Computed values

r2SCAN+rVV10 run on orthorhombic BaCu₂Se₂(101) covered by trigonal Se(101̄0) finished: work of separation = 0.507 J/m2, shortest interatomic distance across the interface = 2.54 Å, interface dipole = -0.378 eV
r2SCAN+rVV10 run on P63/mmc Ti2AlN(0001) on P63/mmc BN(0001) (remark: this method failed a lab check: work of separation) finished: work of separation = 1.02 J/m2
r2SCAN+rVV10 run on interface between Fe(110) and Mo₂B(101) finished: work of separation = 4.86 J/m2, min(W_sep, 2γ_metal) = 4.86 J/m2, Young–Dupré contact angle = 45 degrees, equilibrium interfacial distance d0 = 1.71 Å
r2SCAN+rVV10 run on tetragonal Ca₄As₂O(001) covered by rhombohedral Ca₂AsI(101̄4) finished: work of separation = 1.15 J/m2, shortest interatomic distance across the interface = 2.81 Å, interface dipole = 0.43 eV
r2SCAN+rVV10 run on I4/mmm Ca4As2O(001) on Pm-3m TlCl(110), fit 2 finished: work of separation = 0.985 J/m2, shortest interatomic distance across the interface = 2.61 Å, interface dipole = -0.970 eV
r2SCAN+rVV10 run on P42/mnm MgF2(100) on P4/nmm BaHI(001) finished: work of separation = 0.443 J/m2, shortest interatomic distance across the interface = 2.84 Å, interface dipole = -0.199 eV
r2SCAN+rVV10 run on cubic Ca(100) covered by hexagonal Nb₄AlC₃(0001) finished: work of separation = 1.90 J/m2, shortest interatomic distance across the interface = 3.19 Å, contact potential = 1.73 eV
r2SCAN+rVV10 run on trigonal SrZn₂P₂(0001) covered by orthorhombic Pb₃O₄(100) finished: work of separation = 0.590 J/m2, shortest interatomic distance across the interface = 2.08 Å, interface dipole = -0.187 eV
r2SCAN+rVV10 run on interface between Ni(111) and Sr-terminated SrZrO₃(010) (remark: this method failed a lab check: a work of adhesion's change between two substrates) finished: work of separation = 1.25 J/m2, min(W_sep, 2γ_metal) = 1.25 J/m2, Young–Dupré contact angle = 120 degrees
r2SCAN+rVV10 run on 4H SiC(112̄0) covered by B2 PrMg(110) (remark: this method failed a lab check: work of separation) finished: work of separation = 2.76 J/m2
r2SCAN+rVV10 run on Pm-3n Mo3Si(111) on Pbcn W2C(101) finished: work of separation = 5.45 J/m2, shortest interatomic distance across the interface = 2.10 Å, contact potential = -0.28 eV
r2SCAN+rVV10 run on trigonal ZrSe₂(0001) covered by orthorhombic CoB(001) (remark: this method failed a lab check: work of separation) finished: work of separation = 0.94 J/m2
r2SCAN+rVV10 run on orthorhombic Ca₂Sn(100) covered by hexagonal Ti₂AlC(0001) (remark: this method failed a lab check: work of separation) finished: work of separation = 1.69 J/m2
r2SCAN+rVV10 run on Pm-3m SrTiO3(110) on Cm ScAl3N4(010) [wurtzite (11-20)] finished: work of separation = 1.94 J/m2, shortest interatomic distance across the interface = 1.75 Å, interface dipole = 0.233 eV
r2SCAN+rVV10 run on tetragonal ScVO₄(101) covered by cubic TiIr₃(110) (remark: this method failed a lab check: work of separation) finished: work of separation = 1.65 J/m2
r2SCAN+rVV10 run on interface between Ta(110) and TiAl-terminated Ti₃AlC(001) finished: work of separation = 3.47 J/m2, min(W_sep, 2γ_metal) = 3.47 J/m2, Young–Dupré contact angle = 78 degrees, equilibrium interfacial distance d0 = 2.31 Å
r2SCAN+rVV10 run on cuprite Cu₂O(110) covered by zinc-blende ZnTe(110), coincidence cell 2 finished: work of separation = 0.788 J/m2, shortest interatomic distance across the interface = 1.95 Å, interface dipole = -0.0306 eV
r2SCAN+rVV10 run on tetragonal ThOTe(001) covered by tetragonal MgF₂(100) finished: work of separation = 0.169 J/m2, shortest interatomic distance across the interface = 3.17 Å, interface dipole = 0.123 eV
r2SCAN+rVV10 run on P4/mbm Nb3B2(100) on Fd-3m TiW(100) [bcc (100)] finished: work of separation = 5.13 J/m2, shortest interatomic distance across the interface = 2.37 Å, contact potential = -0.35 eV
r2SCAN+rVV10 run on interface between W(110) and NaTaO₃(120) (remark: this method failed a lab check: a work of adhesion's change between two substrates) finished: work of separation = 1.64 J/m2, min(W_sep, 2γ_metal) = 1.64 J/m2, Young–Dupré contact angle = 125 degrees
r2SCAN+rVV10 run on pyrochlore Lu₂Sn₂O₇(110) covered by cubic Y₂Ti₂O₇(110) finished: work of separation = 2.94 J/m2, shortest interatomic distance across the interface = 1.95 Å, interface dipole = -0.341 eV
r2SCAN+rVV10 run on hexagonal Al₅C₃N(0001) covered by hexagonal TaS₂(0001) (remark: this method failed a lab check: work of separation) finished: work of separation = 1.19 J/m2
r2SCAN+rVV10 run on Fm-3m Al(110) on Pa-3 CoS2(100), fit 2 finished: work of separation = 1.27 J/m2, shortest interatomic distance across the interface = 2.26 Å, contact potential = -0.498 eV
r2SCAN+rVV10 run on tetragonal Cu₂ZnSiTe₄(110) covered by monoclinic As₂S₃(010) finished: work of separation = 0.39 J/m2, shortest interatomic distance across the interface = 2.28 Å, interface dipole = -0.42 eV